tetragonal TiMnCo2 (P4/mmm, #123) by DFT-PBEsol → orbital moment m_orb of the most strongly magnetic element 0.018 μ_B
MnNiGe (P63/mmc) by DFT (r2SCAN) (remark: doubtful) → orbital moment m_orb of the most strongly magnetic element 0.007 μ_B